Simulation summary

crystal, symmetry, functional, result
titanium manganese arsenide TiMnAs2, P-3m1, r2SCAN, interband imaginary permittivity ε″ at 0.5 eV 14; interband imaginary permittivity ε″ at 0.75 eV 19; interband imaginary permittivity ε″ at 1 eV 27; interband imaginary permittivity ε″ at 1.25 eV 20; interband imaginary permittivity ε″ at 1.5 eV 18; interband imaginary permittivity ε″ at 2 eV 17
Mg-Rh-Au compound Mg3Rh2Au, P4/mmm, r2SCAN, interband imaginary permittivity ε″ at 0.5 eV 51; interband imaginary permittivity ε″ at 0.75 eV 55; interband imaginary permittivity ε″ at 1 eV 36; interband imaginary permittivity ε″ at 1.25 eV 35; interband imaginary permittivity ε″ at 1.5 eV 26; interband imaginary permittivity ε″ at 2 eV 16
Cr3Si-type triniobium aluminide, -, r2SCAN, interband imaginary permittivity ε″ at 3 eV 22; interband imaginary permittivity ε″ at 5 eV 11
Ca2Pt4GeAs3, P-4m2, r2SCAN, interband imaginary permittivity ε″ at 3 eV 8.1; interband imaginary permittivity ε″ at 5 eV 6.7
LaYMg, I4mm, r2SCAN, interband imaginary permittivity ε″ at 0.5 eV 68; interband imaginary permittivity ε″ at 0.75 eV 60; interband imaginary permittivity ε″ at 1 eV 42; interband imaginary permittivity ε″ at 1.25 eV 24; interband imaginary permittivity ε″ at 1.5 eV 27; interband imaginary permittivity ε″ at 2 eV 21
Gd-Cu-Al compound GdCuAl, P-62m, r2SCAN, interband imaginary permittivity ε″ at 3 eV 11; interband imaginary permittivity ε″ at 5 eV 8.1
CoRuGa2, P4/mmm, r2SCAN, interband imaginary permittivity ε″ at 3 eV 12; interband imaginary permittivity ε″ at 5 eV 7.1
Pt-Zn compound Pt2Zn11, I-43m, r2SCAN, interband imaginary permittivity ε″ at 0.5 eV 16; interband imaginary permittivity ε″ at 0.75 eV 23; interband imaginary permittivity ε″ at 1 eV 33; interband imaginary permittivity ε″ at 1.25 eV 34; interband imaginary permittivity ε″ at 1.5 eV 39; interband imaginary permittivity ε″ at 2 eV 39
strontium rhodium palladium germanide SrRhPdGe2, I-4m2, r2SCAN, interband imaginary permittivity ε″ at 3 eV 11; interband imaginary permittivity ε″ at 5 eV 5.7
SrMg2Au4, I4/mmm, r2SCAN, interband imaginary permittivity ε″ at 0.5 eV 12; interband imaginary permittivity ε″ at 0.75 eV 19; interband imaginary permittivity ε″ at 1 eV 21; interband imaginary permittivity ε″ at 1.25 eV 27; interband imaginary permittivity ε″ at 1.5 eV 36; interband imaginary permittivity ε″ at 2 eV 22
La-Y-Pd-Ga compound LaY2Pd4Ga2, C2/m, r2SCAN, interband imaginary permittivity ε″ at 0.5 eV 84; interband imaginary permittivity ε″ at 0.75 eV 52; interband imaginary permittivity ε″ at 1 eV 33; interband imaginary permittivity ε″ at 1.25 eV 28; interband imaginary permittivity ε″ at 1.5 eV 19; interband imaginary permittivity ε″ at 2 eV 11
La-Ag-Al compound LaAg4Al, Cmmm, r2SCAN, interband imaginary permittivity ε″ at 0.5 eV 72; interband imaginary permittivity ε″ at 0.75 eV 59; interband imaginary permittivity ε″ at 1 eV 40; interband imaginary permittivity ε″ at 1.25 eV 24; interband imaginary permittivity ε″ at 1.5 eV 16; interband imaginary permittivity ε″ at 2 eV 10
Ba3Al3Si2, Cmcm, r2SCAN, interband imaginary permittivity ε″ at 0.5 eV 21; interband imaginary permittivity ε″ at 0.75 eV 24; interband imaginary permittivity ε″ at 1 eV 20; interband imaginary permittivity ε″ at 1.25 eV 15; interband imaginary permittivity ε″ at 1.5 eV 13; interband imaginary permittivity ε″ at 2 eV 14
La4BiSe2S, Imma, r2SCAN+rVV10, interband imaginary permittivity ε″ at 3 eV 5.9; interband imaginary permittivity ε″ at 5 eV 7.2
Ca-Y-Ag compound Ca2YAg3, Cmmm, r2SCAN, interband imaginary permittivity ε″ at 0.5 eV 85; interband imaginary permittivity ε″ at 0.75 eV 32; interband imaginary permittivity ε″ at 1 eV 13; interband imaginary permittivity ε″ at 1.25 eV 6.0; interband imaginary permittivity ε″ at 1.5 eV 3.9; interband imaginary permittivity ε″ at 2 eV 7.8
Ba-Ni-Al compound Ba3Ni7Al2, R-3m, r2SCAN, interband imaginary permittivity ε″ at 0.5 eV 86; interband imaginary permittivity ε″ at 0.75 eV 45; interband imaginary permittivity ε″ at 1 eV 26; interband imaginary permittivity ε″ at 1.25 eV 24; interband imaginary permittivity ε″ at 1.5 eV 20; interband imaginary permittivity ε″ at 2 eV 13
La5Pd6, Cmmm, r2SCAN, interband imaginary permittivity ε″ at 0.5 eV 63; interband imaginary permittivity ε″ at 0.75 eV 29; interband imaginary permittivity ε″ at 1 eV 17; interband imaginary permittivity ε″ at 1.25 eV 18; interband imaginary permittivity ε″ at 1.5 eV 17; interband imaginary permittivity ε″ at 2 eV 16
lutetium osmium silicide Lu3Os4Si13, Pm-3n, r2SCAN, interband imaginary permittivity ε″ at 0.5 eV 31; interband imaginary permittivity ε″ at 0.75 eV 26; interband imaginary permittivity ε″ at 1 eV 19; interband imaginary permittivity ε″ at 1.25 eV 15; interband imaginary permittivity ε″ at 1.5 eV 14; interband imaginary permittivity ε″ at 2 eV 20
La2PdAu, P21/m, r2SCAN, interband imaginary permittivity ε″ at 0.5 eV 48; interband imaginary permittivity ε″ at 0.75 eV 28; interband imaginary permittivity ε″ at 1 eV 24; interband imaginary permittivity ε″ at 1.25 eV 21; interband imaginary permittivity ε″ at 1.5 eV 17; interband imaginary permittivity ε″ at 2 eV 11
hafnium palladium silicide HfPd5Si, P4/mmm, r2SCAN, interband imaginary permittivity ε″ at 0.5 eV 8.0; interband imaginary permittivity ε″ at 0.75 eV 15; interband imaginary permittivity ε″ at 1 eV 18; interband imaginary permittivity ε″ at 1.25 eV 23; interband imaginary permittivity ε″ at 1.5 eV 25; interband imaginary permittivity ε″ at 2 eV 32
Ta-W-Mn compound Ta2WMn, Fm-3m, r2SCAN, interband imaginary permittivity ε″ at 3 eV 23; interband imaginary permittivity ε″ at 5 eV 16
Ti4AlCO2, P6_3/mmc, r2SCAN, interband imaginary permittivity ε″ at 3 eV 7.7; interband imaginary permittivity ε″ at 5 eV 7.8
Ca2Pd5Sn, I4mm, r2SCAN, interband imaginary permittivity ε″ at 3 eV 12; interband imaginary permittivity ε″ at 5 eV 5.9
La-Pd-In compound La2Pd2In, Immm, r2SCAN, interband imaginary permittivity ε″ at 0.5 eV 35; interband imaginary permittivity ε″ at 0.75 eV 43; interband imaginary permittivity ε″ at 1 eV 38; interband imaginary permittivity ε″ at 1.25 eV 28; interband imaginary permittivity ε″ at 1.5 eV 24; interband imaginary permittivity ε″ at 2 eV 16